DFT results

1. Nb4C3N (space group R-3m): r2SCAN unit-cell volume (hexagonal axes) 267.8 Å³, number of formula units Z 3
2. monoclinic ordered In0.75Al0.25P (space group #8): PBEsol unit-cell volume 384.5 Å³, number of atoms in the cell 16
3. tetragonal LuYAu2Bi4 (space group #99): MACE-MPA-0 (machine-learned potential) unit-cell volume 214.2 Å³, number of formula units Z 1, volume per atom 26.78 Å³
4. orthorhombic SrNbNO2 (space group #46): mBEEF unit-cell volume (20 atoms) 273.2 Å³
5. hexagonal CdO (space group #194): PBEsol unit-cell volume (4 atoms) 60.64 Å³
6. tetragonal Gd2Rh6B (space group #123): r2SCAN unit-cell volume 139.1 Å³, number of formula units Z 1, volume per atom 15.46 Å³
7. monoclinic K2HgBr2Cl2 (space group #12): PET-OMat-S+D3(BJ) (machine-learned potential) unit-cell volume (14 atoms) 438.1 Å³, volume per atom 31.30 Å³
8. rhombohedral BeCd2ZnS4 (space group #160): r2SCAN unit-cell volume (hexagonal axes) 504.7 Å³, number of atoms in the cell 24
9. MgNiFeRuO6 (space group R3): r2SCAN unit-cell volume (hexagonal axes, 30 atoms) 304.8 Å³
10. rhombohedral LaCuO3: r2SCAN unit-cell volume (hexagonal axes) 344.3 Å³, number of formula units Z 6
11. tetragonal Rb2PdH4 (space group #139): AM05 unit-cell volume (14 atoms) 302.2 Å³
12. nevskite (BiSe): r²SCAN+D3(BJ) unit-cell volume 359.5 Å³, number of formula units Z 6
13. Nb2Co2In (space group P4/mbm): PBEsol unit-cell volume (Z = 2) 148.7 Å³, volume per atom 14.87 Å³
14. rhombohedral Cs2SrSe2O8 (space group #166): MS1 unit-cell volume (hexagonal axes, Z = 3) 728.2 Å³
15. tetragonal Be5CN2 (space group #119): PBE unit-cell volume (Z = 2) 110.4 Å³
16. Rh2CdGe3 (space group Fmm2): PBE unit-cell volume (Z = 4) 408.9 Å³, volume per atom 17.04 Å³
17. triclinic Li2Mn2O5 (space group #2): r²SCAN+U unit-cell volume 164.2 Å³, number of formula units Z 2
18. tetragonal TiIr: PBE unit-cell volume 30.20 Å³, number of atoms in the cell 2, volume per atom 15.10 Å³
19. KPb2AcO6 (space group Pmn21): r2SCAN unit-cell volume 305.4 Å³, number of atoms in the cell 20, volume per atom 15.27 Å³
20. gamma′-Ni3Al (space group #221): MEAM (force field) unit-cell volume 45.50 Å³, number of atoms in the cell 4
21. tetragonal SeO2 (space group #92): r²SCAN+rVV10 unit-cell volume 167.2 Å³, number of atoms in the cell 12, volume per atom 13.93 Å³
22. rhombohedral Zr4WC5 (space group #166): MACE-MPA-0 (machine-learned potential) unit-cell volume (hexagonal axes) 376.8 Å³, number of atoms in the cell 30
23. rhombohedral Hf2Ga2C (space group #166): PET-MAD-S 1.6 (machine-learned potential) unit-cell volume (hexagonal axes) 258.2 Å³, number of atoms in the cell 15
24. HfZr3O8 (space group P-4m2): r2SCAN unit-cell volume 134.6 Å³, number of formula units Z 1, volume per atom 11.21 Å³
25. Pd (space group R-3m): PBEsol unit-cell volume (hexagonal axes) 131.3 Å³, number of atoms in the cell 9, volume per atom 14.59 Å³
26. monoclinic ordered Ga0.75Al0.25N (space group #8): GFN1-xTB (tight binding) unit-cell volume 204.9 Å³, number of atoms in the cell 16
27. cubic Nb3CrC4 (space group #221): AM05 unit-cell volume (Z = 1) 85.12 Å³
28. tetragonal CaAlAs (space group #139): HSE06 unit-cell volume (Z = 4) 259.4 Å³
29. NbSn2 (space group I4/mmm): PET-OMat-S (machine-learned potential) unit-cell volume (6 atoms) 126.9 Å³
30. cubic PdAg3 (space group #221): PET-OMAD-S (machine-learned potential) unit-cell volume (4 atoms) 64.12 Å³, volume per atom 16.03 Å³
31. delta-WN (space group #187): PBEsol unit-cell volume (Z = 1) 20.20 Å³
32. orthorhombic BaMgAl (space group #62): r2SCAN unit-cell volume (12 atoms) 375.1 Å³